DFT results

Within r2SCAN+rVV10, LaCCl in C2/m is found to have a volume of the unit cell (12 atoms) of 276.7 Å³. Within SCAN, rubidium silver selenide (RbAgSe) in No. 194 is found to have a unit cell volume (Z = 2) of 176.8 Å³ and a volume per atom of 29.46 Å³. CaCdF4 in P4/mmm was studied in PET-OMat-S (machine-learned potential), where its unit cell volume (6 atoms) equals 83.46 Å³ and its volume per atom equals 13.91 Å³. rutile (TiO<sub>2</sub>) was studied in r2SCAN, where its cell volume V (Z = 2) equals 62.41 Å³ and its volume per atom equals 10.40 Å³. Within r2SCAN+rVV10, BrF<sub>3</sub> in No. 36 is found to have a cell volume V of 238.6 Å³ and a number of formula units Z of 4. zinc-blende VN in F-43m was studied in LDA (remark: doubtful), where its unit-cell volume equals 82.36 Å³ and its number of atoms in the cell equals 8. Within r2SCAN+D3(BJ)-ATM+SOC, Ca4TeSI2 in P2/m is found to have a cell volume of 235.9 Å³ and a number of formula units Z of 1. SnCdSeTe in No. 123 was studied in PBEsol, where its volume of the conventional unit cell equals 106.9 Å³ and its number of atoms in the cell equals 4.